HgS (P4₂/mnm) / GGA-PBEsol / volume of the unit cell (Z = 4) 214.9 Å³
Ta2Ru (I4/mmm) / r²SCAN / volume of the unit cell 98.88 Å³ / number of atoms in the cell 6
double perovskite LiLa₂RuO₆ / GGA-PBEsol / volume of the unit cell (20 atoms) 241.0 Å³
Ge2BiSb3Te8 (Pm) / PET-OMAD-S (machine-learned potential) / volume of the unit cell (Z = 1) 408.6 Å³ / volume per atom 29.18 Å³